Calculated properties

C5H13O3P (P21/c) | HSE06+D3 | volume of the conventional unit cell (Z = 4): 778.9 Å³
NaScTi2O6 (C2/c) | r2SCAN meta-GGA | volume of the conventional unit cell (Z = 4): 532.0 Å³
Th6Mn23-type Lu6Fe23 | r2SCAN meta-GGA | volume of the conventional unit cell: 1699 Å³ | number of formula units Z: 4 | volume per atom: 14.65 Å³
GdPdGa2 (Cmcm) | GGA-PBE | volume of the conventional unit cell: 305.4 Å³ | number of formula units Z: 4 | volume per atom: 19.09 Å³
Sc2SiSe5 (C2/m) | r2SCAN+rVV10 | volume of the conventional unit cell (64 atoms): 1606 Å³
AlI3 (P21/c) | revPBE+D3 | volume of the conventional unit cell: 626.7 Å³ | number of atoms in the cell: 16
Ru2CuAl3 (P4/mmm) | SevenNet-l3i5 (machine-learned potential) | volume of the conventional unit cell (6 atoms): 81.00 Å³
Sr2HfTiO6 (P4/mmm) | r2SCAN+rVV10 | volume of the conventional unit cell: 128.4 Å³ | number of formula units Z: 1
NbSi3C4 (R3m) | r2SCAN meta-GGA | volume of the conventional unit cell (hexagonal axes): 271.4 Å³ | number of atoms in the cell: 24
ordered Hf0.875Ti0.125O2 (P-1) | HSE06 hybrid DFT | volume of the conventional unit cell (48 atoms): 544.3 Å³
KTlI2 (P-3m1) | GGA-PBEsol | volume of the conventional unit cell: 167.6 Å³ | number of formula units Z: 1
TiIn (P-6m2) | MACE-MPA-0 (machine-learned potential) | volume of the conventional unit cell (Z = 1): 40.14 Å³ | volume per atom: 20.07 Å³
wurtzite BN | DFT-LDA | volume of the conventional unit cell (4 atoms): 23.07 Å³ | volume per atom: 5.768 Å³
FeAu4 (I4/mmm) | r2SCAN meta-GGA | volume of the conventional unit cell: 166.0 Å³ | number of atoms in the cell: 10
ordered AlP0.25As0.75 (Amm2) | GFN1-xTB (tight binding) | volume of the conventional unit cell (16 atoms): 344.7 Å³
CoSeBr (C2/m) | r2SCAN+rVV10 | volume of the conventional unit cell (Z = 4): 248.1 Å³
Pb2ZrSnO6 (R3m) | GGA-PBE | volume of the conventional unit cell (hexagonal axes, Z = 3): 439.4 Å³ | volume per atom: 14.65 Å³
zircon (ZrSiO4) | GGA-PBEsol | volume of the conventional unit cell: 261.9 Å³ | number of atoms in the cell: 24
HgTl2SnI4 (C2/m) | GGA-PBEsol | volume of the conventional unit cell (16 atoms): 588.2 Å³
LuCo3B2 (P6/mmm) | r2SCAN0 | volume of the conventional unit cell: 66.66 Å³ | number of atoms in the cell: 6
Tl8S2TeSe (P-1) | HSEsol | volume of the conventional unit cell: 376.2 Å³ | number of formula units Z: 1
YFeC2 (Amm2) | HSE06 hybrid DFT (remark: doubtful) | volume of the conventional unit cell: 100.0 Å³ | number of formula units Z: 2
RuO2 (Pa-3) | vdW-DF3-opt2 | volume of the conventional unit cell (Z = 4): 114.1 Å³
YPtSn (F-43m) | GGA-PBEsol | volume of the conventional unit cell (Z = 4): 283.1 Å³